Simulation summary

InGa4BAs6 in Pm was studied in r²SCAN, where its mean interatomic distance between indium and its 4 nearest neighbouring atoms equals 2.573 Å and its mean interatomic distance between gallium and its 4 nearest neighbouring atoms equals 2.452 Å.